Computed values

At the a learned potential, quasi-harmonic to first order, on a structure that the potential relaxed and DFT didn't level, tetragonal ZrSiO4 [I41/amd, no. 141] shows a MLIP-predicted CLTE at T = 300 K, averaged over the three axes of 2.5 ×10⁻⁶ K⁻¹, a mean linear thermal expansion coefficient from 300 to 1000 K predicted by a machine-learning potential of 3.6 ×10⁻⁶ K⁻¹, an average Grüneisen parameter at 300 K from a machine-learning potential of 0.68, a thermal pressure coefficient αK_T at 300 K (MLIP) of 1.70 MPa/K, a linear thermal expansion coefficient along the a axis at 300 K from a machine-learning potential of 1.7 ×10⁻⁶ K⁻¹ and a linear thermal expansivity parallel to b at T = 300 K (machine-learned force field) of 1.7 ×10⁻⁶ K⁻¹. When it is measured, the linear thermal expansion coefficient is 4 10⁻⁶/K (zircon, 293 to 1273 K), the Grüneisen parameter is 0.89 (zircon, from thermal expansion, bulk modulus and specific heat, from elastic constants) and the linear thermal expansion coefficient is 3.7 10⁻⁶/K (zircon, single crystal, in the basal plane).